compound; space group; method; remark; result
half-Heusler ZrPdGe; F-43m; r²SCAN; -; total spin moment 0.00 μB/formula unit
CsLaCo2Ni2As4; P-4m2; r²SCAN; -; net magnetic moment 0.00 μB/formula unit
thortveitite-type cadmium pyrovanadate; -; r²SCAN; -; net magnetic moment 0.00 μB per formula unit
FeCo2Pt3Ni2; P4mm; r2SCAN+rVV10; another spin order may be lower; magnetic moment 9.83 μB/formula unit
Th3Ni2B2C3; I4/mmm; r²SCAN; -; net magnetic moment 0.00 μB/formula unit
Sr2CuMnO3Se; P4/nmm; r²SCAN; another spin order may be lower; total magnetic moment per formula unit 4.05 μ_B
Fe5Co6Si; Immm; r²SCAN; -; total spin moment per formula unit 25.35 μB
Mo3Sb5Te2; I4/mmm; r2SCAN+rVV10; -; magnetic moment 0.00 μB/formula unit
KTlSe2; I-4m2; r2SCAN+rVV10; -; total spin moment 0.00 μB/formula unit
Ag2Hf(BO3)2; C2/m; r2SCAN+rVV10; -; net moment 0.00 μB/formula unit
ScAlTe3; Cmc21; HSE06+D3; -; total spin moment 0.00 μB per formula unit
Fe3Co3Ge2; Pmmm; r²SCAN; -; total magnetic moment 11.46 μB/formula unit
arsenic pentaselenide; Fdd2; r2SCAN+rVV10; -; magnetic moment per formula unit 0.00 μB
Sr3HfFeRuO9; P3m1; r²SCAN; "doubtful; another spin order may be lower"; total spin moment per formula unit 4.83 μB
Na5CoF8; Cmmm; r2SCAN+U; -; magnetic moment per formula unit 4.00 μB
BaAu; Fm-3m; r²SCAN; -; total magnetic moment per formula unit 0.00 μ_B
plutonium trifluoride; P63/mmc; r²SCAN; -; magnetic moment per formula unit 5.0 μB
nickel oxide; R-3m; AM05; -; magnetic moment 0.00 μB/formula unit
Tb2CuAuZn2; Pmc21; GGA-PBE; 4f moments left out; net magnetic moment 0.00 μB/formula unit
Li2NbOsO6; R3; GGA-PBEsol; other calculations of this phase find no net moment; net moment 2.11 μB/formula unit
La2NiIr3As4; P-4m2; r²SCAN; -; magnetic moment per formula unit 0.00 μB
MgMnSnO4; Imma; PBE+U; -; total spin moment 0.00 μB per formula unit
EuGe26Si26Se; R3m; r²SCAN; the magnetic order is undecided; magnetic moment 0.00 μB/formula unit
barium tantalum oxynitride; Pmc21; GGA-PBEsol; -; magnetic moment 0.00 μB per formula unit